{"formula": "Ti7TaC8", "sg": "Fm-3m", "xc": "r²SCAN", "unit cell volume [Å³]": 656.6, "number of formula units Z": 4, "volume per atom [Å³]": 10.26}
{"formula": "ZrAuIn", "sg": "F-43m", "xc": "LAK", "unit cell volume (Z = 4) [Å³]": 283.8}
{"formula": "IrCu6Al", "sg": "R-3m", "xc": "LDA", "unit cell volume (hexagonal axes) [Å³]": 282.3, "number of atoms in the cell": 24}
{"formula": "Cd6S5Te", "sg": "C2", "xc": "r²SCAN", "unit cell volume (Z = 2) [Å³]": 643.7}